Computed values

According to r²SCAN+U, TiPtPdFeO₆ (Cccm) has a total spin moment of 0.00 μB per formula unit.

At the r2SCAN meta-GGA level, CdSn3O7 (P-1) shows a magnetic moment of 0.00 μB/formula unit.

At the DFT (PBEsol) level, Hf₂CSb (P6₃/mmc) shows a total magnetic moment of 0.00 μB per formula unit.

According to r2SCAN meta-GGA, Na2LiBN2 (P42/mnm) has a net magnetic moment of 0.00 μB per formula unit.

According to r2SCAN meta-GGA, NbMg₃N₃F (Pm3̄m) has a total magnetic moment per formula unit of 0.00 μB.

According to r²SCAN+rVV10, InO₂H (Pmn2₁) has a total spin moment per formula unit of 0.00 μB.

At the HISS level, PdCoFe₁₀ (P1̄) (remark: another spin order may be lower) shows a M_tot of 31.38 μB per formula unit.

According to revPBE, FeCo3 (P4/mmm) has a total magnetic moment of 7.22 μB/formula unit.